First-principles data

At the r²SCAN level, Mg2Co3Ga [P63/mmc] shows an elastic constant (C11) of 228 GPa, an elastic constant (C12) of 82.4 GPa, an elastic constant (C13) of 49.0 GPa, an elastic constant (C33) of 238 GPa and an elastic constant (C44) of 45.8 GPa.

According to r2SCAN shifted to the HSE06 gap, NpO4Rb3 [P2/c] has a refractive index at long wavelengths of 1.80, an electronic permittivity of 3.25, a refractive index at 589 nm of 1.84, a birefringence at long wavelengths of 0.114, a birefringence at 589 nm of 0.132 and a Abbe number of 22.

At the r2SCAN with HSE06 band edges level, fluorine-site chlorine in Au2F8Zn [P21/c] (atomic position 4e: 0.44, 0.7, 0.28) shows a unpaired electrons (charge +1) of 1 and a unpaired electrons (charge 0) of 0.00.

At the r²SCAN level, Fe2MgO5 [Cmcm] shows a mean spins with what they induce (Fe) of 3.6 μB.

According to HSE06, the (010) surface of NaYGeO4 [Pnma] (ending in half a plane of Na over O, from the bulk band edges) has a surface ionization energy of 7.26 eV.

At the HSE06 level, the complex formed by nitrogen-site carbon and a vacant oxygen site in Si2N2O (disilicon dinitride oxide) [Cmc21] (remark: at or just beyond a band edge in HSE06) shows a transition level above valence band (-2/-3) of 6.73 eV and a transition level below conduction band (-2/-3) of -0.12 eV.

According to PBEsol, KNaO6Ta2 [Fm-3m] (-1.5% biaxial strain parallel to (001)) has a lowest optical phonon at the zone centre (negative if imaginary) of -112.5 cm⁻¹.

According to HSE03, FeHfPd6 [P4/mmm] (remark: not the ground state) has a calculated band gap of 0.00 eV.